r2SCAN+rVV10 gives rhombohedral SnSbTe₃ in R3̄ a unit cell volume (hexagonal axes) of 1037 Å³, a number of atoms in the cell of 30 and a volume per atom of 34.57 Å³.
PET-MAD-S 1.6 (machine-learned potential) gives orthorhombic ordered InP₀.₅Sb₀.₅ in Pmn2₁ a unit cell volume (8 atoms) of 239.6 Å³.
r2SCAN+rVV10 gives monoclinic AgNbSiS₄ in P2₁/c a unit cell volume of 1276 Å³ and a number of atoms in the cell of 56.
r2SCAN+U gives tetragonal TiVO₄ in I4₁md a unit cell volume (Z = 4) of 243.1 Å³ and a volume per atom of 10.13 Å³.